DFT-r2SCAN predicts that MgBe2O3 (Cmc21) has a mass per unit volume of 3.06 g cm⁻³, an energy relative to the most stable decomposition products of 56 meV/atom and a cohesive energy (E_coh) of 5.89 eV/atom.
r2SCAN+U predicts that Ra6Ni2O9 (I4/m) has a mass per unit volume of 8.19 g cm⁻³ and an energy relative to the most stable decomposition products of 14 meV/atom.